KLaS2 [R-3m, #166], S-site F (FS) / r²SCAN+rVV10 with HSE06 band edges / (+/0) donor level above the valence band 3.42 eV / (+/0) donor level below the conduction band 0.07 eV
Na2YAsO4 [P2/m, #10] / vdW-DF2 / lowest Γ-point phonon frequency excluding acoustic modes (imaginary reported as negative) -245.7 cm-1